Compound; Space group; Method; Proportion of κ_lat due to interband phonon tunnelling at 300 K (r2SCAN with vdW interactions) [%]; Anisotropy factor κ_lat(max)/κ_lat(min) at T = 300 K from the BTE with the r2SCAN meta-GGA; Minimum principal component of κph(300 K) from the BTE at the r²SCAN level [W/m-K]; r2SCAN+vdW average phonon linewidth-to-frequency ratio at 300 K [%]; Direction-averaged lattice contribution to the thermal conductivity at 300 K from Boltzmann transport theory at the r2SCAN level [W/m-K]
monoclinic Cs2GeSe3; C2/m; Boltzmann equation in r2SCAN+rVV10; 24.33; 2.29; 0.28; 6.2; 0.45
tetragonal Rb8In27Sb19 (rubidium indium antimonide); P-4; Boltzmann equation in r2SCAN+rVV10; 26; 1.03; 0.68; 2.9; 0.69